triniobium aluminide (P4/mmm) / DFT (PBEsol) / cell volume V (Z = 1): 68.23 Å³
CdHgTe2 (R3m) / MACE-MPA-0 (machine-learned potential) / conventional cell volume (hexagonal axes): 886.4 Å³ / number of formula units Z: 6
GeTaY (I4/mmm) / DFT (PBEsol) / unit cell volume (12 atoms): 245.3 Å³
tetragonal bismuth chloride oxide / DFT (PBE) / volume of the unit cell: 124.7 Å³ / number of atoms in the cell: 6
FeTi8V2 (C2/m) / DFT (r2SCAN) / unit cell volume: 359.9 Å³ / number of formula units Z: 2
Cd2HgO3 (R-3m) / DFT (r2SCAN) / volume of the unit cell (hexagonal axes): 271.8 Å³ / number of formula units Z: 3
Hf2TaNbN4 (P3m1) / MACE-MPA-0 (machine-learned potential) / unit cell volume (8 atoms): 89.33 Å³
Fe2PdPt5 (I4/mmm) / HSEsol (remark: not the ground state) / volume of the unit cell (16 atoms): 229.0 Å³
monoclinic Cu2S3Si / r²SCANh / conventional cell volume (Z = 4): 419.5 Å³ / volume per atom: 17.48 Å³
CuGa2LiSe4 (I-42m) / hybrid DFT (HSE06) / unit cell volume (16 atoms): 360.4 Å³
InBNP (P3m1) / PET-OMAD-S (machine-learned potential) / volume of the conventional unit cell: 54.99 Å³ / number of atoms in the cell: 4
PbSSrTe (R3m) / DFT (r2SCAN) / volume of the unit cell (hexagonal axes, 12 atoms): 380.4 Å³
LaNiSb (P63/mmc) / hybrid DFT (HSE06) / unit cell volume (12 atoms): 282.8 Å³
Co4Ge6Mn (I-42m) / DFT (r2SCAN) / unit cell volume (Z = 2): 317.0 Å³ / volume per atom: 14.41 Å³
AgLiO6Ta2 (R3) / DFT (r2SCAN) / volume of the conventional unit cell (hexagonal axes): 346.3 Å³ / number of atoms in the cell: 30
IrPt2Ni5Si8 (Pm) / PET-MAD-S 1.6 (machine-learned potential) / volume of the unit cell: 208.5 Å³ / number of formula units Z: 1
Nb3Ru8Al (R3m) / DFT (r2SCAN) / unit cell volume (hexagonal axes, Z = 3): 549.6 Å³
Hg2Pb3S6Sn (P3m1) / hybrid DFT (HSE06) / conventional cell volume: 289.9 Å³ / number of formula units Z: 1
CrB-type yttrium monosilicide / rev-vdW-DF2 / volume of the conventional unit cell: 171.5 Å³ / number of atoms in the cell: 8
Na3O4Pt (P2/c) / DFT (r2SCAN) / volume of the conventional unit cell: 185.9 Å³ / number of atoms in the cell: 16
hexagonal GaTe (P63/mmc) / rev-vdW-DF2 / unit cell volume: 246.4 Å³ / number of atoms in the cell: 8
MgSnP2O8 (C2/m) / DFT (PBEsol) / unit cell volume (24 atoms): 274.8 Å³ / volume per atom: 11.45 Å³
BaGa6Sr5 (Cm) / r²SCAN+SOC / cell volume: 841.3 Å³ / number of atoms in the cell: 24 / volume per atom: 35.06 Å³
Mn3Ni3Ru2Sc2Zr2 (P-6m2) / DFT (r2SCAN) / unit cell volume: 179.9 Å³ / number of atoms in the cell: 12
BiClMg2 (R3m) / DFT (PBEsol) / conventional cell volume (hexagonal axes): 316.2 Å³ / number of formula units Z: 3
AlGaTaTi (Pmmm) / DFT (PBEsol) / unit cell volume: 62.75 Å³ / number of formula units Z: 1
Ni2Pa (Fd-3m) / DFT (r2SCAN) / conventional cell volume: 353.3 Å³ / number of formula units Z: 8 / volume per atom: 14.72 Å³
AgP2S6V (P2/c) / DFT (r2SCAN) / conventional cell volume: 432.4 Å³ / number of formula units Z: 2
CsHf8GaSi5Te2 (Amm2) / r²SCAN+rVV10 / volume of the conventional unit cell (34 atoms): 687.1 Å³
Ho3FeB7 (Cmcm) / DFT (r2SCAN) / unit-cell volume (44 atoms): 489.7 Å³
LiMgO2Rb (C2/m) / DFT (r2SCAN) / unit cell volume: 277.8 Å³ / number of formula units Z: 4 / volume per atom: 13.89 Å³
LaTi2Pd2 (C2/m) / DFT (r2SCAN) / unit cell volume (Z = 2): 209.7 Å³